Calculated properties

Within r²SCAN+U ΔSCF, scaled to measurement, tetragonal La₂MgAl₂O₇ (P-42₁m, no. 113) is found to have an estimated E_abs (Ce³⁺, lowest 4f→5d) of 3.43 eV.
eta-TiNi₃ (P6₃/mmc, no. 194) was studied in LDA, where its shear modulus (isotropic average) equals 116 GPa, its Young's modulus of a randomly oriented polycrystal equals 300 GPa, its Poisson coefficient ν in the isotropic approximation equals 0.289, its single-crystal elastic constant C11 equals 405 GPa, its single-crystal elastic constant C12 equals 164 GPa and its single-crystal elastic constant C13 equals 140 GPa.
Within r²SCAN, hexagonal Ti₂Co₁₂P₇ (P-6, no. 174) (remark: metallic, and in good metals electrons carry most of the heat) is found to have a B/G ratio of 2.07, a speed of longitudinal sound waves of 7.23 km s⁻¹, a v_t of 3.92 km s⁻¹, an average speed of sound of 4.38 km s⁻¹, a Debye temperature (Θ_D) of 585 K and a κ_min of 1.7 W/m·K.
Within PBEsol, orthorhombic NbTiC (Pmmn, no. 59) is found to have a lowest optical-branch frequency at the BZ center (negative for an imaginary mode) of 147.7 cm-1.
tetragonal La₂ScAl₂ (P4/mbm, no. 127) was studied in r²SCAN, where its rigidity modulus equals 27.4 GPa, its modulus of elasticity equals 69.6 GPa, its negative ratio of transverse to axial strain equals 0.27, its density ρ equals 4.36 g cm⁻³, its bulk modulus equals 50.1 GPa and its universal elastic anisotropy (A_U) equals 0.65.
orthorhombic Ag₃CuAl₄ (Pmmm, no. 47) was studied in HSE06 (remark: doubtful: it includes the strain energy of another functional's geometry), where its ΔE_f equals -0.01 eV per atom.
Within r²SCAN+rVV10, the 2D heterostructure MoTe₂/MoₓW₁₋ₓS₂ (x = 0.5) is found to have a binding energy between the layers of 17.5 meV Å⁻², a van der Waals gap of 3.65 Å and an interfacial dipole step ΔV of -0.0899 eV.
rhombohedral Bi₂InTe₄ (R-3m, no. 166) was studied in PBEsol+SOC, where its ħω_p equals 3.6 eV, its Fermi-surface rms of the electron group velocity equals 0.47 ×10⁶ m/s, its ω_log equals 7.3 meV, its root-mean-square phonon energy ħω_2 weighted by electron–phonon coupling equals 8.7 meV, its λ⟨(ħω)²⟩ equals 95 meV² and its λ-weighted median phonon energy equals 8.7 meV.
orthorhombic DyFe₆Ga₆ (Immm, no. 71) was studied in r²SCAN, where its stiffness matrix element C11 equals 243 GPa, its stiffness matrix element C12 equals 60.1 GPa, its stiffness matrix element C13 equals 85.2 GPa, its stiffness matrix element C22 equals 262 GPa, its stiffness matrix element C23 equals 47.1 GPa and its stiffness matrix element C33 equals 251 GPa.
Within r²SCAN, the (510) face of monoclinic Co₃Ni₇ (C2/m, no. 12) (outermost layer Co₃Ni₇, subsurface Co₃Ni₇) is found to have an atom-projected moment m of the Co atoms closest to the surface of 2.06 μ_B and an atom-projected moment m of the Ni atoms closest to the surface of 0.83 μ_B.
The (001) face of monoclinic In₃₁Bi₂₉O (Cm, no. 8) was studied in r²SCAN, where its non-dissociative H₂O adsorption energy with the r2SCAN functional equals -0.54 eV.
Within r²SCAN, tetragonal Ba₃SrNi₂As₂O₁₂ (P-4m2, no. 115) (remark: doubtful: a missing or small moment may come from starting with too little spin, or none) is found to have a ΔE_f of -1.99 eV per atom.
trigonal RbLi₂AcBi₂ (P-3m1, no. 164) was studied in PBEsol, where its incompressibility equals 23 GPa.
Within PBEsol, MgPb2SnS4 (P2/m) (+2.4% uniaxial strain along [100]) is found to have an atomic volume of 23.3 Å^3/atom.
Within r²SCAN with HSE06 band edges, a F-for-O substitution (F_O) in cristobalite-type GeO₂ (P4₁2₁2, no. 92) is found to have a 0–0 transition energy for hole capture starting from charge state -1 of 3.46 eV, a d_FC (hole capture, initial charge state -1) of 1.89 eV, an average phonon energy for hole capture in charge state -1 of 36 meV, a lower bound on the Huang–Rhys factor S for hole capture in charge state -1 of 53.1, a classical activation energy for non-radiative capture of a hole by the defect with charge -1 of 0.32 eV and an emission peak energy for radiative hole capture in charge state -1 of 1.56 eV.
Within r²SCAN, tetragonal BeZnSn₂As₄ (I-42m, no. 121) (temperature: 300 K) is found to have a phonon frequency below which 50% of the heat is carried for a grain size of 100 nm of 67 cm-1 and a phonon frequency below which 90% of the heat is carried for a grain size of 100 nm of 166 cm-1.
Within r²SCAN, Ba2CuO2F (R-3m) is found to have an incompressibility of 49 GPa.
Within r²SCAN+rVV10, monoclinic Rb₂NpI₂Br₄ (C2/m, no. 12) is found to have an atomic volume of 38.5 Å^3/atom.
Within r²SCAN+rVV10 with dielectric-dependent hybrid r²SCAN band edges, the tetragonal AgInS₂ (110)/tetragonal ZnGeAs₂ (110) heterointerface (remark: not checked against measurements) is found to have a valence band offset E_v(film) − E_v(substrate) of -1.11 eV and a conduction band offset E_c(film) − E_c(substrate) of -0.33 eV.
monoclinic WCoNi₄ (C2/m, no. 12) was studied in r²SCAN+SOC, where its magnetic anisotropy constant K equals 1.04 MJ/m³, its E_MCA equals 0.44 meV per magnetic atom, its magnetocrystalline anisotropy field μ₀H_A equals 4.9 T, its hardness parameter κ equals 2.15, its upper limit of the energy product equals 56 kJ/m³ and its spin magnetization μ₀M equals 0.53 T.
Within r²SCAN+rVV10, FeZrI6 (P-31c) is found to have a ΔE_f of -0.78 eV per atom.
Within r²SCAN, trigonal Rb₃KBe₂F₈ (P-3m1, no. 164) is found to have a hole effective mass in the ab plane of 48 mₑ and a hole mass parallel to the c-axis of 28 mₑ.
A sheet of GeTiSe3 (R-3) (1 layer) was studied in rVV10 (remark: doubtful: the cells may differ in a second way, such as a distortion that only some of them made, so their differences needn't come from the stated change), where its cleaving energy equals 0.41 J/m^2.
cubic As₂Se₃ (Ia-3, no. 206) was studied in r²SCAN+rVV10, where its ΔE_f equals -0.04 eV per atom. Experimentally, As2Se3 (phase not stated) has a formation enthalpy of -24.5 kcal/mol (298 K).